- crystalline Zr3NbC4 on amorphous ZrO2 with 2 O/nm² between them: DFT (r2SCAN) (remark: a learned potential made the glass; this method failed its lab check) effective work function 3.367 eV